DFT results

germanium ditelluride [P-3m1] | r²SCAN+rVV10 | unit cell volume 81.42 Å³ | number of formula units Z 1
K<sub>2</sub>Na(BF<sub>4</sub>)<sub>3</sub> [P-3c1] | r²SCAN+rVV10 | unit cell volume 503.3 Å³ | number of atoms in the cell 36
SnGeSi<sub>8</sub>C<sub>2</sub> [Cm] | DFT (PBEsol) | unit cell volume 422.4 Å³ | number of formula units Z 2
La2TeS [R-3m] | DFT (PBEsol) | unit cell volume (hexagonal axes) 340.2 Å³ | number of formula units Z 3 | volume per atom 28.35 Å³
Y<sub>2</sub>CS [R3m] | PET-OMAD-S (machine-learned potential) | unit cell volume (hexagonal axes) 221.8 Å³ | number of formula units Z 3
TaW<sub>2</sub>MoP<sub>4</sub> [P3m1] | SCAN | unit cell volume 116.4 Å³ | number of formula units Z 1 | volume per atom 14.55 Å³
Rh2InSn3 [Fmm2] | MACE-MPA-0 (machine-learned potential) | unit cell volume 482.1 Å³ | number of atoms in the cell 24
SnWO<sub>5</sub> [P-1] | r²SCAN+rVV10 | unit cell volume 849.1 Å³ | number of formula units Z 10
EuMg<sub>3</sub>(BF<sub>4</sub>)<sub>8</sub> [P1] | r²SCAN+rVV10 | unit cell volume 505.1 Å³ | number of formula units Z 1 | volume per atom 11.48 Å³
hexagonal CsMgCl3 [P63/mmc] | SevenNet-l3i5 (machine-learned potential) | unit cell volume 300.0 Å³ | number of formula units Z 2
ZnSnAsSb [Cc] | PET-OMAD-S (machine-learned potential) | unit cell volume 445.5 Å³ | number of atoms in the cell 16 | volume per atom 27.84 Å³
Mn5Si3-type Y<sub>5</sub>Si<sub>3</sub> | DFT (r2SCAN) | unit cell volume (16 atoms) 396.0 Å³
potassium metaarsenate [R-3] | DFT (r2SCAN) | unit cell volume (hexagonal axes) 1732 Å³ | number of atoms in the cell 90
Rh<sub>2</sub>BeH<sub>2</sub> [I4/mmm] | DFT (PBE) | unit cell volume 84.10 Å³ | number of formula units Z 2
Y4PtZn2Al [R-3m] | DFT (r2SCAN) | unit cell volume (hexagonal axes, 24 atoms) 536.6 Å³
Sc<sub>7</sub>In<sub>3</sub> [Immm] | DFT (r2SCAN) | unit cell volume 463.6 Å³ | number of formula units Z 2